compound, space group, system, method, result
AuCoIn, "Imma, orthorhombic", -, GGA-PBEsol, lowest zone-center optical phonon frequency (negative if imaginary) -44.66 cm-1
ordered GeS₀.₂₅Se₀.₂₅Te₀.₅, "R3m, rhombohedral", -1% equibiaxial strain in (0001), GGA-PBEsol, lowest zone-center optical phonon frequency (negative if imaginary) 53.54 cm-1
GaHf₂Mn₃, "R3̄m, rhombohedral", +0.5% equibiaxial strain in (0001), PET-OMat-S (machine-learned potential), lowest zone-center optical phonon frequency (negative if imaginary) 117.9 cm-1
GaN₄PZn₂, "I4̄, tetragonal", -, LDA, lowest zone-center optical phonon frequency (negative if imaginary) 172.5 cm-1
ordered CdS₀.₂₅Se₀.₇₅, "R3m, rhombohedral", -, r²SCAN, lowest zone-center optical phonon frequency (negative if imaginary) 27.79 cm-1
ordered Ga₀.₂Al₀.₈Sb₀.₂As₀.₈, "Imm2, orthorhombic", under an applied pressure of 6 GPa, r²SCAN+D4, lowest zone-center optical phonon frequency (negative if imaginary) 55.58 cm-1
CdTe, -, +4.5% strain applied along the [110] axis, r²SCAN, lowest zone-center optical phonon frequency (negative if imaginary) 130.1 cm-1
InAl5N4As2, R3, "+2.4% biaxial strain in the (0001) plane, other dimensions held", r²SCAN, lowest zone-center optical phonon frequency (negative if imaginary) 87.15 cm-1; one-third of the trace of the high-frequency dielectric tensor 6.463; n∞ (orientational average) 2.542
N₃TaV₂, "P6₃mc, hexagonal", -, GGA-PBEsol, lowest zone-center optical phonon frequency (negative if imaginary) 36.37 cm-1
Nb2Ga, I4/mmm, -, HSE, lowest zone-center optical phonon frequency (negative if imaginary) 175.3 cm-1
BBrCd₂ClO₃Tl, "R3, rhombohedral", -, HSE, lowest zone-center optical phonon frequency (negative if imaginary) 18.85 cm-1
WC-type NbN, P-6m2, +3.6% shear strain between [11-20] and [0001], SOGGA, lowest zone-center optical phonon frequency (negative if imaginary) 496.7 cm-1